crystal & space group & method & result \\
\hline
cubic SnO$_2$ & No. 205 & CHGNet 0.3.0 (machine-learned potential) & cell volume 138.5 Å³; number of atoms in the cell 12; volume per atom 11.54 Å³ \\
Cs2PbSnBr6 & Fm-3m & MACE-MPA-0+D3(BJ) (machine-learned potential) & cell volume (Z = 4) 1627 Å³ \\
Ba$_4$Zn$_3$F$_{14}$ & No. 189 & r²SCAN & cell volume (21 atoms) 322.6 Å³ \\
CaIrGaAl & No. 160 & PBEsol & cell volume (hexagonal axes, 12 atoms) 245.3 Å³ \\
WMoGe2Si2 & Amm2 & PBE & cell volume 174.2 Å³; number of formula units Z 2; volume per atom 14.51 Å³ \\
NiAs-type PtBi & - & PET-OMat-S (machine-learned potential) & cell volume 94.42 Å³; number of atoms in the cell 4; volume per atom 23.61 Å³ \\
InGa$_4$P$_4$As & No. 160 & PET-OMat-S+D3(BJ) (machine-learned potential) & cell volume (hexagonal axes, 30 atoms) 653.1 Å³; volume per atom 21.77 Å³ \\
NiAl & C2/m & LDA & cell volume 141.6 Å³; number of formula units Z 6 \\
MgNaAgSnS4 & I-4 & HSE06 & cell volume (Z = 2) 401.6 Å³ \\
KCrOF$_4$ & No. 79 & r2SCAN+U & cell volume 274.8 Å³; number of formula units Z 2 \\
KInSe & No. 63 & HSE06 & cell volume 355.0 Å³; number of atoms in the cell 12 \\
YCrRu & Imma & r²SCAN & cell volume (12 atoms) 217.7 Å³ \\